Computed values

crystal; symmetry; case; method; remark; CBM effective mass [m_0]
C20H16Br2; P-1; (001)-plane biaxial strain: -0.75%; HISS; -; 1.62
ScTlSe2; P6_3/mmc; -; r2SCAN; doubtful; 0.42
Cu2ZnZrS4; Pmn2_1; -; PBEsol; doubtful; 1.20
C18H26F12HgN2P2S2; P-1; -; r²SCAN+rVV10; -; 1.80
LiSrWF8; I-4; -; r²SCAN+U; -; 5.70
KLiZn3O4; Cm; -; HSE06 with spin-orbit coupling where it matters, over all directions; -; 0.35
cotunnite-type PbBr2; -; -; r²SCAN+rVV10; -; 0.79
K3Cu2O4; Cmcm; -; r2SCAN; -; 2.00
BeO; P4_2/mnm; -1% [100] uniaxial strain; LDA; -; 0.61
In2B3N5; I-4m2; 4 GPa; PBEsol; -; 0.19
KTl2InBr6; R-3; -; r²SCAN+rVV10; -; 2.20
NaNCO; Cm; on the lattice of AgNCO; rVV10; -; 0.67
In4Sb2S9; P-3c1; -; r2SCAN; -; 0.71
K2SBrCl5; I4mm; -; MS0; -; 0.52
Co4P4Se3S; R3; at the lattice parameters of Rh4P4Se3S; r2SCAN; doubtful; 3.01
CsTlAsH; P3m1; -; r²SCAN+rVV10; -; 0.30